At the r2SCAN level, Zr$_8$O$_3$N$_9$(11$\bar{2}$0) surface in R$\bar{3}$ shows a surface energy of 1.44 J/m2.
At the PET-OMat-S+D3(BJ) (machine-learned potential) level, PdZnF$_6$(11$\bar{2}$0) surface in R$\bar{3}$ (5.0 Å thick) shows a surface energy of 0.85 J/m2.
At the r2SCAN level, the (011) surface of Ca7Ir16NbO48 in C2/m shows a surface energy of 0.98 J/m2.
At the r²SCAN+rVV10 level, Pd$_4$Cu$_3$Sb(110) surface in Pmma shows a surface energy of 1.80 J/m2.
According to PBEsol, ordered Hf$_{0.25}$Ti$_{0.75}$As$_{0.5}$P$_{0.5}$(11$\bar{2}$0) surface in P3m1 (5.3 Å thick) has a surface energy of 1.88 J/m2.
At the r2SCAN level, the (20-21) surface of CaAgAs in P-62m shows a surface energy of 0.85 J/m2.
According to r2SCAN, the (1-11) surface of CuRuF6 in P-1 (ending in half a plane of F over 2 F and CuRu) has a surface energy of 0.33 J/m2.
At the r2SCAN level, beta-sodium gallate(010) surface shows a surface energy of 1.25 J/m2.
According to rigid-ion Morse (force field), the (010) surface of MgNd2TiO6 in P21/c (8.4 Å film) has a surface energy of 1.41 J/m2.
According to r2SCAN, Fe$_4$AlGeO$_8$(100) surface in P2$_1$ has a surface energy of 0.92 J/m2.
According to r2SCAN, Al$_3$BC$_3$(10$\bar{1}$0) surface in P6$_3$/mmc has a surface energy of 1.67 J/m2.
At the r²SCAN+rVV10 level, BiInTe$_2$(10$\bar{1}$4) surface in R$\bar{3}$m (top layer BiInTe$_2$, then BiInTe$_2$) shows a surface energy of 0.36 J/m2.
According to r2SCAN, the (111) surface of Sm2Zr2O7 in Fd-3m (remark: may be polar) has a surface energy of 1.66 J/m2.
At the r²SCAN+U level, NiMnO$_3$(140) surface in Pnma shows a surface energy of 1.24 J/m2.
At the r2SCAN level, SrCu$_2$Si$_2$(102) surface in I4/mmm shows a surface energy of 1.07 J/m2.
According to r2SCAN, the (111) surface of Ni3Ga7 in Im-3m (no spin) has a surface energy of 1.17 J/m2.
According to r2SCAN, Fe$_6$Ge$_5$(021) surface in C2/m has a surface energy of 1.19 J/m2.
At the HISS level, Y$_2$Ni$_2$Se(11$\bar{2}$0) surface in R$\bar{3}$m (7.8 Å thick) (remark: doubtful: it includes the strain energy of another functional's geometry) shows a surface energy of 1.13 J/m2.
At the r2SCAN level, Pb$_3$Cd$_2$S$_3$F$_4$(11$\bar{1}$) surface in C2 shows a surface energy of 0.39 J/m2.
According to LDA, YAgSSe(100) surface in P2$_1$ (12.5 Å thick) (remark: doubtful: it includes the strain energy of another functional's geometry) has a surface energy of 0.60 J/m2.
According to r2SCAN, CuScW$_2$O$_8$(1$\bar{1}$1) surface in P$\bar{1}$ (top layer O, then O and O) has a surface energy of 0.55 J/m2.
According to r2SCAN, LuSc$_2$WRu$_4$(421) surface in P4/mmm has a surface energy of 2.46 J/m2.
According to PET-OMat-S (machine-learned potential), the (100) surface of Ti4VGa3 in I4/mcm (10.0 Å film) has a surface energy of 2.05 J/m2.
At the r2SCAN level, spinel magnesium indium sulfide(211) surface (top layer half a plane of In$_2$S$_4$, then S) shows a surface energy of 0.63 J/m2.